AgZr3S6 (space group R-3, no. 148) | r²SCAN | elastic stiffness C11: 134 GPa | elastic stiffness C12: 34.9 GPa | elastic stiffness C13: 19.8 GPa | elastic stiffness C33: 58.7 GPa | elastic stiffness C44: 9.7 GPa | elastic stiffness C14: -0.1 GPa
Fe3Ni (space group Pm-3n, no. 223), (110) facet | r²SCAN | workfunction: 3.94 eV
Ba3Hf2MnO9 (space group P-3m1), neutral Ba vacancy (site 2 of 2), 30-atom cell, from the pure elements | BEEF-vdW (remark: doubtful: it includes the strain energy of another functional's geometry) | energy of formation: 8.35 eV
Ba2PN3 (space group P-1, no. 2), Sr on the Ba site (Sr_Ba) (11-fold site), 1 of 12 replaced | r²SCAN+rVV10 | ΔE_sub: -0.19 eV
Sc4FeCu3 (space group P4/mmm) | r²SCAN | resistivity–mean free path product along the worst axis: 42.2 ×10⁻¹⁶ Ω m²
kesterite Cu2ZnSnSe4 (space group I-4), Al on Sn's site | r²SCAN with HSE06 band edges | E(−1/0) - E_VBM: 0.03 eV | E_CBM - E(−1/0): 0.75 eV
InTc3O12 (space group R3c) | r²SCAN | E_above_hull: 0.0 meV per atom | E_coh per atom: 4.96 eV/atom | mass per unit volume: 3.15 g cm⁻³
CaPtCuAl5 (space group Imm2, no. 44) | r²SCAN (remark: metallic, and in good metals electrons carry most of the heat) | bulk-to-shear modulus ratio: 1.64 | longitudinal sound velocity: 5.75 km/s | shear-wave speed cs: 3.34 km/s | mean acoustic wave velocity: 3.70 km/s | ΘD: 423 K | minimum lattice contribution to the thermal conductivity: 1.0 W/m-K
LiYb(CN2)2 (space group Pbcn) | r²SCAN | on-site magnetic moment m_Yb: 0.84 μB
Rb2AgTaS4 (space group Fddd, no. 70) | HSEsol | theoretical E_gap: 3.47 eV
CaNbSbO6 (space group P-31c) | r²SCAN shifted to the HSE06 gap | direct-transition absorption onset at α = 1 × 10⁴ cm⁻¹: 4.78 eV | theoretical onset–gap separation (E_onset − E_gap): 0.36 eV | direct-transition absorption onset at α = 10 × 10⁴ cm⁻¹: 5.07 eV | absorption coefficient at 589 nm from direct transitions: 0.00 per μm | ideal PCE at 0.5 μm absorber thickness (direct transitions only): 0.0 %
La2Ag3In (space group Fmmm) | r²SCAN | 5d orbital population per La atom (occupied states): 2.3 | occupied La 5d band centre relative to EF: -1.95 eV | 4f orbital population per La atom (occupied states): 0.2 | occupied La 4f band centre relative to EF: -1.44 eV | 4d orbital population per Ag atom (occupied states): 9.8 | occupied Ag 4d band centre relative to EF: -4.93 eV
Fe2Pd6CuAg (space group Cm, no. 8) | PBEsol+DMFT | maximum long-time d-shell magnetic moment in the paramagnetic phase: 2.892 μB | maximum short-time (τ = 0) d-shell moment: 3.021 μB
Na2Li2NpO4 (space group C2/m, no. 12) | HSE06 | theoretical E_gap: 3.11 eV
GeC (germanium carbide) (space group P6_3/mmc, no. 194), neutral He interstitial defect (He_i), 36-atom supercell | r²SCAN+rVV10 | largest displacement of a host atom: 0.394 Å
CsNpF6 (space group R-3) | HSE06 | theoretical Eg^dir: 3.50 eV
FrCuF3 (space group I4/mcm, no. 140) | HSE06 | largest absolute integrated magnetization in any Cu atomic sphere: 0.79 μB
NbNiB (space group Cmcm, no. 63) | r²SCAN | root-mean-square displacement of niobium atoms along a at 298 K: 0.050 Å | r.m.s. amplitude of vibration of niobium parallel to the b axis at 298 K: 0.049 Å | rms thermal displacement of Nb atoms parallel to c at 298 K: 0.049 Å | root-mean-square displacement of nickel atoms along a at 298 K: 0.084 Å | r.m.s. amplitude of vibration of nickel parallel to the b axis at 298 K: 0.059 Å | rms thermal displacement of Ni atoms parallel to c at 298 K: 0.088 Å
C6H14N4O6 (space group P2_1/c, no. 14) | r²SCAN+rVV10 shifted to the HSE06 gap | direct-transition absorption onset at α = 1 × 10⁴ cm⁻¹: 4.78 eV | theoretical onset–gap separation (E_onset − E_gap): 0.06 eV | direct-transition absorption onset at α = 10 × 10⁴ cm⁻¹: 5.82 eV | absorption coefficient at 589 nm from direct transitions: 0.00 per μm | ideal PCE at 0.5 μm absorber thickness (direct transitions only): 0.0 %
KBiSSe (space group R3m, no. 160), R3m chemical order, 33% hetero-pairs | HSE06 | a: 4.195 Å | length of lattice vector c: 22.73 Å | mass per unit volume: 5.164 g cm⁻³ | mean NN distance: 2.968 Å
KBePO4 (space group Pna21) | r²SCAN | 3p orbital population per K atom (occupied states): 6.0 | occupied K 3p band center relative to the valence band maximum: -11.23 eV | 3p orbital population per P atom (occupied states): 1.1 | occupied P 3p band center relative to the valence band maximum: -5.19 eV | 2p orbital population per O atom (occupied states): 5.1 | occupied O 2p band center relative to the valence band maximum: -2.73 eV
Sc4PtCu2Ga (space group R-3m, no. 166) | r²SCAN | cell volume per atom: 17.6 Å³/atom
FeGeF4 (space group C2/c, no. 15) | r²SCAN+U+rVV10 | elastic stiffness C46: -7.9 GPa
V8Pt (space group I4/mmm, no. 139) | r²SCAN | resistivity–mean free path product along the worst axis: 11.4 ×10⁻¹⁶ Ω m²
Pd5SbP (space group P4/mmm, no. 123), 121Sb Mössbauer parameters | r²SCAN | Sb Mössbauer isomer shift with respect to InSb: 0.83 mm/s | quadrupole coupling eQV_zz at the Sb site: -2.27 mm/s | electric field gradient (EFG) Vzz at antimony nuclei: 5.18 ×10²¹ V/m² | asymmetry parameter of the electric field gradient at Sb: 0.00
CoNi2Cu3Al6 (space group Pm, no. 6), ε_biax = +3% in the (001) plane | r²SCAN | N(E) within ~0.4 eV of EF: 0.276 states/eV per atom | degree of spin polarisation around EF: -11.27 % | maximum local spin moment: 0.947 μB
BaPtPdIn2 (space group P4/nmm), (100) surface, 4.7 Å film | r²SCAN | E_surf: 0.71 J m⁻²
Na2BSO4F3 (space group P-1, no. 2), T/K = 300 | r²SCAN | intragrain lattice thermal conductivity along a for a grain size of 100 nm: 0.87 W/m-K | grain-interior phonon thermal conductivity parallel to b at 100 nm grain size: 1.1 W/m-K | lattice contribution to the thermal conductivity along c within one grain of size 100 nm: 1.1 W/m-K
Ga3AlP2Sb2 (space group R3m, no. 160), in the Ga3AlP2As2 lattice | LDA | N(E) within ~0.2 eV of EF: 0.062 states/eV per atom
Sr2GaGe (space group Amm2), on the lattice of Ca2GaGe | PBEsol+SOC | N(E) within ~0.2 eV of EF: 0.461 states/eV per atom | average Fermi velocity: 2.776 10⁵ m/s
RbTl2NbSe4 (space group I-42m) | r²SCAN | min. optical phonon freq. at Γ (imag. as negative): 25.81 cm^-1 | mean electronic dielectric constant ε∞: 5.949 | direction-averaged n(0): 2.439 | birefringence Δn (ne − no): -0.373
ScHfCu6 (space group Pmm2) | r²SCAN | bandwidth of hyperbolic dispersion: 0.00 eV | ⟨ε2^inter⟩ (800–2500 nm): 32